DFT results

crystal; symmetry; system; method; remark; result
LuAlCO; P63mc; -; r²SCAN; without LO-TO splitting; highest-frequency Γ mode without LO–TO splitting 806 cm^-1
TiRuO4; Cmmm; -; r²SCAN; -; magnetic moment per atom 0.00 Bohr magnetons per atom
Ba2OSb2Zn2; P6_3/mmc; electrons as charge carriers; HSE06 with spin–orbit coupling; -; "thermopower at 300 K for a doping level of 1e+18 cm⁻³ -472 μV/K; thermopower at 300 K for a doping level of 1e+19 cm⁻³ -278 μV/K; thermopower at 300 K for a doping level of 1e+20 cm⁻³ -108 μV/K; thermopower at 300 K for a doping level of 1e+21 cm⁻³ -29 μV/K"
bismuth iron titanium oxide (Bi6FeTi4O18); Fmm2; -; r2SCAN+U; -; atomic volume 13.3 A^3/atom